Computed values

We ran r²SCAN on Cu4AuZn5 (#123) and found that its imaginary part of the interband dielectric function at 0.5 eV is 62, its imaginary part of the interband dielectric function at 0.75 eV is 23, its imaginary part of the interband dielectric function at 1 eV is 9.8, its imaginary part of the interband dielectric function at 1.25 eV is 3.9, its imaginary part of the interband dielectric function at 1.5 eV is 2.6 and its imaginary part of the interband dielectric function at 2 eV is 1.4. We ran r²SCAN on CuZnSb (F-43m) and found that its imaginary part of the interband dielectric function at 3 eV is 21 and its imaginary part of the interband dielectric function at 5 eV is 6.4. When Ag6GeO4(SeO4) (#141) is calculated with r²SCAN, the imaginary part of the interband dielectric function at 0.5 eV is 0.01, the imaginary part of the interband dielectric function at 0.75 eV is 0.09, the imaginary part of the interband dielectric function at 1 eV is 0.26, the imaginary part of the interband dielectric function at 1.25 eV is 1.0, the imaginary part of the interband dielectric function at 1.5 eV is 1.5 and the imaginary part of the interband dielectric function at 2 eV is 1.2. When CaHfZn (#129) is calculated with r²SCAN, the imaginary part of the interband dielectric function at 0.5 eV is 40, the imaginary part of the interband dielectric function at 0.75 eV is 24, the imaginary part of the interband dielectric function at 1 eV is 21, the imaginary part of the interband dielectric function at 1.25 eV is 27, the imaginary part of the interband dielectric function at 1.5 eV is 25 and the imaginary part of the interband dielectric function at 2 eV is 13. We ran r2SCAN+rVV10 on La2InTe (#47) and found that its imaginary part of the interband dielectric function at 0.5 eV is 37, its imaginary part of the interband dielectric function at 0.75 eV is 29, its imaginary part of the interband dielectric function at 1 eV is 18, its imaginary part of the interband dielectric function at 1.25 eV is 12, its imaginary part of the interband dielectric function at 1.5 eV is 11 and its imaginary part of the interband dielectric function at 2 eV is 9.2. We ran r²SCAN on Hf4AuInN2 (#187) and found that its imaginary part of the interband dielectric function at 0.5 eV is 31, its imaginary part of the interband dielectric function at 0.75 eV is 26, its imaginary part of the interband dielectric function at 1 eV is 31, its imaginary part of the interband dielectric function at 1.25 eV is 35, its imaginary part of the interband dielectric function at 1.5 eV is 31 and its imaginary part of the interband dielectric function at 2 eV is 21. We ran r²SCAN on Nb4Pd (C2/m) and found that its imaginary part of the interband dielectric function at 3 eV is 19 and its imaginary part of the interband dielectric function at 5 eV is 13. We ran r2SCAN+rVV10 on Sr4Rh (#64) and found that its imaginary part of the interband dielectric function at 0.5 eV is 45, its imaginary part of the interband dielectric function at 0.75 eV is 40, its imaginary part of the interband dielectric function at 1 eV is 26, its imaginary part of the interband dielectric function at 1.25 eV is 17, its imaginary part of the interband dielectric function at 1.5 eV is 12 and its imaginary part of the interband dielectric function at 2 eV is 7.4. When ScMg2Cu3 (#123) is calculated with r²SCAN, the imaginary part of the interband dielectric function at 3 eV is 7.7 and the imaginary part of the interband dielectric function at 5 eV is 4.5. We ran r²SCAN on ScAgGa2 (Pnma) and found that its imaginary part of the interband dielectric function at 0.5 eV is 39, its imaginary part of the interband dielectric function at 0.75 eV is 39, its imaginary part of the interband dielectric function at 1 eV is 35, its imaginary part of the interband dielectric function at 1.25 eV is 36, its imaginary part of the interband dielectric function at 1.5 eV is 34 and its imaginary part of the interband dielectric function at 2 eV is 31. We ran r²SCAN on TiRhPt2 (#123) and found that its imaginary part of the interband dielectric function at 3 eV is 28 and its imaginary part of the interband dielectric function at 5 eV is 6.4. We ran r²SCAN on Pd3In2P (#63) and found that its imaginary part of the interband dielectric function at 3 eV is 11 and its imaginary part of the interband dielectric function at 5 eV is 7.2. When ScMg2Pt2 (Pmmn) is calculated with r²SCAN, the imaginary part of the interband dielectric function at 3 eV is 8.9 and the imaginary part of the interband dielectric function at 5 eV is 5.6. We ran r²SCAN on Sc2SbN (#129) and found that its imaginary part of the interband dielectric function at 0.5 eV is 22, its imaginary part of the interband dielectric function at 0.75 eV is 12, its imaginary part of the interband dielectric function at 1 eV is 17, its imaginary part of the interband dielectric function at 1.25 eV is 13, its imaginary part of the interband dielectric function at 1.5 eV is 12 and its imaginary part of the interband dielectric function at 2 eV is 11. We ran r²SCAN on Ba2Au7Ga2 (#12) and found that its imaginary part of the interband dielectric function at 3 eV is 10 and its imaginary part of the interband dielectric function at 5 eV is 4.8. When Y3Pt4Si4 (#71) is calculated with r²SCAN, the imaginary part of the interband dielectric function at 0.5 eV is 70, the imaginary part of the interband dielectric function at 0.75 eV is 48, the imaginary part of the interband dielectric function at 1 eV is 26, the imaginary part of the interband dielectric function at 1.25 eV is 15, the imaginary part of the interband dielectric function at 1.5 eV is 13 and the imaginary part of the interband dielectric function at 2 eV is 10. When SrMgGa (#129) is calculated with r²SCAN, the imaginary part of the interband dielectric function at 0.5 eV is 31, the imaginary part of the interband dielectric function at 0.75 eV is 21, the imaginary part of the interband dielectric function at 1 eV is 14, the imaginary part of the interband dielectric function at 1.25 eV is 11, the imaginary part of the interband dielectric function at 1.5 eV is 16 and the imaginary part of the interband dielectric function at 2 eV is 24. When ScZnGa4 (#71) is calculated with r²SCAN, the imaginary part of the interband dielectric function at 0.5 eV is 57, the imaginary part of the interband dielectric function at 0.75 eV is 77, the imaginary part of the interband dielectric function at 1 eV is 72, the imaginary part of the interband dielectric function at 1.25 eV is 52, the imaginary part of the interband dielectric function at 1.5 eV is 44 and the imaginary part of the interband dielectric function at 2 eV is 31. When Pd5Cu2Te (#139) is calculated with r²SCAN, the imaginary part of the interband dielectric function at 3 eV is 12 and the imaginary part of the interband dielectric function at 5 eV is 6.1. We ran r²SCAN on Sr2Au4Ga3Si (#115) and found that its imaginary part of the interband dielectric function at 0.5 eV is 63, its imaginary part of the interband dielectric function at 0.75 eV is 47, its imaginary part of the interband dielectric function at 1 eV is 40, its imaginary part of the interband dielectric function at 1.25 eV is 31, its imaginary part of the interband dielectric function at 1.5 eV is 26 and its imaginary part of the interband dielectric function at 2 eV is 17. When Sb3Se2 (R-3m) is calculated with r2SCAN+rVV10, the imaginary part of the interband dielectric function at 3 eV is 22 and the imaginary part of the interband dielectric function at 5 eV is 4.6. We ran r²SCAN on La2Ir4SnAs3 (#115) and found that its imaginary part of the interband dielectric function at 3 eV is 13 and its imaginary part of the interband dielectric function at 5 eV is 11. When La3Ir2Ga3 (#63) is calculated with r²SCAN, the imaginary part of the interband dielectric function at 3 eV is 13 and the imaginary part of the interband dielectric function at 5 eV is 7.3. We ran r²SCAN on Ti6VRh5 (#71) and found that its imaginary part of the interband dielectric function at 3 eV is 16 and its imaginary part of the interband dielectric function at 5 eV is 12. We ran r²SCAN on Pd2BiTe (Pbcm) and found that its imaginary part of the interband dielectric function at 0.5 eV is 127, its imaginary part of the interband dielectric function at 0.75 eV is 85, its imaginary part of the interband dielectric function at 1 eV is 57, its imaginary part of the interband dielectric function at 1.25 eV is 37, its imaginary part of the interband dielectric function at 1.5 eV is 25 and its imaginary part of the interband dielectric function at 2 eV is 13. We ran r²SCAN on Ag3Ti3S8 (#166) and found that its imaginary part of the interband dielectric function at 3 eV is 6.0 and its imaginary part of the interband dielectric function at 5 eV is 8.6. When Sr3Pd2Cu3 (#63) is calculated with r²SCAN, the imaginary part of the interband dielectric function at 3 eV is 7.9 and the imaginary part of the interband dielectric function at 5 eV is 3.6. We ran r²SCAN on Ti2Ga3 (#83) and found that its imaginary part of the interband dielectric function at 3 eV is 16 and its imaginary part of the interband dielectric function at 5 eV is 17. When SrPd2In5 (#71) is calculated with r²SCAN, the imaginary part of the interband dielectric function at 0.5 eV is 39, the imaginary part of the interband dielectric function at 0.75 eV is 40, the imaginary part of the interband dielectric function at 1 eV is 55, the imaginary part of the interband dielectric function at 1.25 eV is 45, the imaginary part of the interband dielectric function at 1.5 eV is 33 and the imaginary part of the interband dielectric function at 2 eV is 19. When TiNb2B6 (P6/mmm) is calculated with r²SCAN, the imaginary part of the interband dielectric function at 0.5 eV is 47, the imaginary part of the interband dielectric function at 0.75 eV is 38, the imaginary part of the interband dielectric function at 1 eV is 28, the imaginary part of the interband dielectric function at 1.25 eV is 24, the imaginary part of the interband dielectric function at 1.5 eV is 19 and the imaginary part of the interband dielectric function at 2 eV is 16. We ran r²SCAN on Hf2ZrBi (#11) and found that its imaginary part of the interband dielectric function at 3 eV is 15 and its imaginary part of the interband dielectric function at 5 eV is 11. We ran r²SCAN on SmPt2Si2 (#129) and found that its imaginary part of the interband dielectric function at 0.5 eV is 44, its imaginary part of the interband dielectric function at 0.75 eV is 27, its imaginary part of the interband dielectric function at 1 eV is 23, its imaginary part of the interband dielectric function at 1.25 eV is 22, its imaginary part of the interband dielectric function at 1.5 eV is 16 and its imaginary part of the interband dielectric function at 2 eV is 9.8.